First-principles data

## La<sub>5</sub>Sc in Cmcm
DFT (LDA) results
unit cell volume (Z = 4): 730.3 Å³

## Sr<sub>2</sub>Ir<sub>3</sub>O<sub>8</sub> in R-3m
hybrid DFT (HSE06) results
unit cell volume (hexagonal axes, Z = 3): 547.6 Å³
volume per atom: 14.04 Å³